- Sc8As4S3 in C2/m: r²SCAN unit cell volume 604.5 Å³, number of formula units Z 2
- ZrPdSn in F-43m: r²SCAN unit cell volume (12 atoms) 256.9 Å³